r²SCAN gives Hf6Zn6N (Fd-3m) a volume of 16.2 Å³/atom.

r²SCAN predicts that ScPdCu (I4mm) has a formation energy of -0.58 eV/atom.

HSE gives N on the S site in Sr2P2S6 (P21/c) (crystallographic site 4e, x/a = 0.09, y/b = 0.2, z/c = 0.94) a transition level above valence band (+1/0) of 0.79 eV, a transition level below conduction band (+1/0) of 3.48 eV, a transition level above valence band (0/-1) of 1.23 eV and a transition level below conduction band (0/-1) of 3.04 eV.

r2SCAN with HSE06 band edges predicts that a S antisite on the Zn site in ZnGa2S4 (P-42m) (growth conditions giving the lowest defect formation energy) (remark: further charges may be stable) has a formation energy with Fermi level in mid gap of 1.84 eV.

HSE gives a slab cut parallel to the (0001) plane of NiCu2Al2 (≈10-Å-thick layer with the outermost Al substituted by Mg, indices in the ordered crystal's lattice basis) a computed band gap of 0.00 eV.

r2SCAN with HSE06 band edges gives Se vacancy in chalcopyrite CuAlSe2 (I-42d) a zero phonon line (hole capture at charge -1) of 1.59 eV, a relaxation energy (hole capture at charge -1) of 0.22 eV, a mean phonon energy (hole capture at charge -1) of 25 meV, a lower bound on the Huang Rhys factor (hole capture at charge -1) of 8.7, a classical barrier to nonradiative capture (hole capture at charge -1) of 2.11 eV and an emission peak if radiative (hole capture at charge -1) of 1.37 eV.

r²SCAN predicts that the (001) facet of Ru2O5 (C2/c) (top layer O, then O and Ru) has a moment within spheres of topmost atoms (Ru) of 0.30 μB.

r²SCAN predicts that La3YO6 (R-3) has a net magnetic moment of 0.00 μB/atom.

r²SCAN predicts that Hf2Ir (Fd-3m) has a bulk modulus of 167 GPa.

r²SCAN predicts that the Mössbauer hyperfine parameters of 99Ru in RuRhAl2 (Fm-3m) has an isomer shift against Ru metal (Ru) of -0.45 mm/s and a quadrupole coupling (Ru) of 0.00 mm/s.

r2SCAN + SOC gives p-type carriers in InP5 (Pmc21) (remark: The undoped crystal's own electrons and holes change the coefficient by 10 μV/K or more up to 10¹⁸ per cm³ at 600 K and up to 10¹⁹ at 900 K, and the second set's often at heavier doping and lower temperature too. Those values hang on the gap, and on giving electrons and holes the same relaxation time. r2SCAN usually makes a gap too narrow. HSE06 gives these bands a gap of 0.90 eV) a Seebeck coefficient at 300 K (doping 1e+18 per cm³) of 537 μV/K, a Seebeck coefficient at 300 K (doping 1e+19 per cm³) of 340 μV/K, a Seebeck coefficient at 300 K (doping 1e+20 per cm³) of 151 μV/K and a Seebeck coefficient at 300 K (doping 1e+21 per cm³) of 65 μV/K.

r²SCAN predicts that Mg3Nb2O8 (C2/m) has an elastic constant (C46) of -25.8 GPa.